DFT results

Compound	Space group	System	Theory	Average frequency-normalised phonon broadening at 300 K from r2SCAN+U Boltzmann transport calculations [%]	Relative contribution of phonon coherences to the lattice thermal conductivity at 300 K (BTE, r2SCAN+U) [%]
NiSiO$_{3}$	R$\bar{3}$	temperature: 300, grain: 20	Boltzmann equation in r²SCAN+U	0.91	1.76